HfZr5N4 [R-3m, no. 166] | r2SCAN | total magnetic moment per formula unit 0.00 μ_B
Ga3AlP4 [P-43m, no. 215] | r2SCAN | net moment 0.00 μB/formula unit
CaFeAl11 [C2/m, no. 12] | r2SCAN | magnetic moment per formula unit 0.00 μB
V6(P3O10)(P2O7)2 [P21/m, no. 11] | r2SCAN+U | net magnetic moment 0.00 μB per formula unit
Mn2Fe5O12 [P1] | r2SCAN+U | magnetic moment 0.00 μB per formula unit
KBCl4 [I-42m, no. 121] | r2SCAN+rVV10 | net moment 0.00 μB/formula unit
LaLuTe2 [R-3m, no. 166] | r2SCAN+rVV10 | total spin moment 0.00 μB/formula unit
MgThS3 [Pnma, no. 62] | r2SCAN | magnetic moment 0.00 μB/formula unit
VAl2 [I4/mmm, no. 139] | PBEsol (remark: not the ground state) | total magnetic moment per formula unit 0.63 μ_B
PdNbO4 [C2/c, no. 15] | r2SCAN | net magnetisation 0.00 μB per formula unit
KVRe2O8 [P-3m1] | PBE+U (remark: another spin order may be lower) | net moment 2.00 μB/formula unit
Ca4U2O9 [C2/c] | r2SCAN | total spin moment 0.00 μB per formula unit
Sr2OTe [P4/nmm] | HSEsol | magnetic moment 0.00 μB per formula unit
RbBaAgVSe4 [I-4] | r2SCAN (remark: another spin order may be lower) | magnetic moment 1.00 μB per formula unit
SrUI6 [C2/c] | r2SCAN+rVV10 | magnetic moment 2.0 μB per formula unit
Lu2CTe [R-3m, no. 166] | r2SCAN | net magnetic moment 0.00 μB per formula unit